First-principles data

Sc2Ni3Sn2 (P-4m2)
functional: PBE
cell volume (Z = 1): 120.2 Å³

Ni2IrY3 (P4/mmm)
functional: r2SCAN
cell volume (6 atoms): 116.5 Å³

AuCa2N (Cmcm)
functional: r2SCAN+rVV10
volume of the unit cell (Z = 4): 309.8 Å³
volume per atom: 19.36 Å³

Al3Ag5 (P4/mmm)
functional: MS-B86bl
unit cell volume: 130.4 Å³
number of atoms in the cell: 8
volume per atom: 16.30 Å³

Y6SbAs3Se2 (C2)
functional: PET-OMat-S (machine-learned potential)
unit cell volume: 608.8 Å³
number of atoms in the cell: 24

WRuCu2 (I-4m2)
functional: HSE06
unit cell volume: 104.5 Å³
number of atoms in the cell: 8

WTe2 (tungsten ditelluride) (Pmn21)
functional: rev-vdW-DF2
unit cell volume: 312.5 Å³
number of atoms in the cell: 12
volume per atom: 26.04 Å³

Sn2Pb3S5 (R-3m)
functional: r2SCAN
volume of the unit cell (hexagonal axes, Z = 3): 774.2 Å³

Cd5S2Se2Te (I-4m2)
functional: PET-MAD-S 1.6 (machine-learned potential)
unit cell volume: 571.1 Å³
number of formula units Z: 2
volume per atom: 28.56 Å³

SnMn2CaO6 (P21)
functional: r2SCAN+U
unit cell volume: 219.4 Å³
number of atoms in the cell: 20

ReMoSi2 (P21)
functional: r2SCAN
unit cell volume (8 atoms): 111.1 Å³

YAl2InN4 (P2/m)
functional: PET-OMat-S (machine-learned potential)
cell volume V: 88.71 Å³
number of atoms in the cell: 8

WGaNa3N4 (Pnna)
functional: PBEsol
unit cell volume (36 atoms): 541.4 Å³
volume per atom: 15.04 Å³

PdNi3PtLa (Imma)
functional: r2SCAN
conventional cell volume (Z = 4): 378.4 Å³
volume per atom: 15.77 Å³

HoLiSe2 (R-3m)
functional: PET-OMat-S (machine-learned potential)
unit cell volume (hexagonal axes, 12 atoms): 276.9 Å³

PtCd4O6 (R-3c)
functional: r2SCAN
volume of the unit cell (hexagonal axes): 879.8 Å³
number of atoms in the cell: 66

Co3VY (Pmmn)
functional: r2SCAN
volume of the unit cell (Z = 4): 306.6 Å³

ordered Zr0.5Ti0.5O2 (Pmn21)
functional: rigid-ion Morse (force field)
volume of the conventional unit cell (12 atoms): 231.5 Å³

Gd2Co7-type Ni7La2
functional: r2SCAN
cell volume V (hexagonal axes): 791.6 Å³
number of formula units Z: 6

PdNiGe2 (Pmc21)
functional: r2SCAN
unit-cell volume: 117.7 Å³
number of formula units Z: 2

Pt2Cu13 (P-1)
functional: r2SCAN
unit-cell volume (Z = 1): 180.9 Å³

ZnTe (zinc telluride)
functional: PBEsol+D3(BJ)
volume of the unit cell (8 atoms): 222.4 Å³

MgSc2 (I4/mmm)
functional: r2SCAN
conventional cell volume: 144.6 Å³
number of formula units Z: 2

KReO4 (potassium perrhenate) (I41/a)
functional: r2SCAN
cell volume (24 atoms): 405.8 Å³